First-principles data

## C12 Cl8 N4 S2 (C2/m)
HSE06+D3 results
conventional cell volume (Z = 2): 926.4 Å³
volume per atom: 17.82 Å³

## Np1 Pu3 Rb4 Te8 (R-3m)
r2SCAN+rVV10 results
conventional cell volume (hexagonal axes, 48 atoms): 1853 Å³

## pyrite-type SiN2
LDA results
conventional cell volume (Z = 4): 86.35 Å³
volume per atom: 7.196 Å³

## Al5 Co2 Ni2 Rh1 (Amm2)
PBEsol results
conventional cell volume: 237.7 Å³
number of atoms in the cell: 20

## AuGeN (R3m)
r²SCAN results
conventional cell volume (hexagonal axes): 131.0 Å³
number of formula units Z: 3

## Sn5Bi3 (R3m)
MACE-MPA-0 (machine-learned potential) results
conventional cell volume (hexagonal axes, 24 atoms): 746.5 Å³

## CsAu3S2 (P-3m1)
r2SCAN+rVV10 results
conventional cell volume: 167.0 Å³
number of atoms in the cell: 6
volume per atom: 27.83 Å³

## Se1 Te1 Zr1 (F-43m)
PET-OMAD-S (machine-learned potential) results
conventional cell volume: 1321 Å³
number of atoms in the cell: 48
volume per atom: 27.52 Å³

## Al6 As3 Ga1 P4 (R3m)
r²SCAN results
conventional cell volume (hexagonal axes): 901.1 Å³
number of formula units Z: 3

## Fe2 Pt7 (P-31m)
MACE-MPA-0 (machine-learned potential) results
conventional cell volume (9 atoms): 135.4 Å³

## Ga1 In1 Ni2 O5 (P2)
r2SCAN+U results
conventional cell volume (72 atoms): 776.9 Å³

## Ta2BeB2 (P4/mbm)
r²SCAN results
conventional cell volume: 108.2 Å³
number of formula units Z: 2

## rock-salt ScSb
PBE results
conventional cell volume (8 atoms): 204.4 Å³

## Br4 Cs2 O2 U1 (P2_1/c)
r2SCAN+rVV10 results
conventional cell volume (Z = 2): 589.7 Å³
volume per atom: 32.76 Å³

## Au1 Sb1 (Fm-3m)
r²SCAN results
conventional cell volume: 185.2 Å³
number of formula units Z: 4

## Ni1 Ru1 (P4/mmm)
PBEsol results
conventional cell volume: 23.83 Å³
number of formula units Z: 1